HSE06 gives I4InYb [P2/m] a maximum absolute site-projected moment within In spheres of 0.24 Bohr magnetons and a maximum absolute site-projected moment within I spheres of 0.11 Bohr magnetons.
HSE06 gives B2Ba2CuO6 [C2/m] a maximum absolute site-projected moment within Cu spheres of 0.72 Bohr magnetons.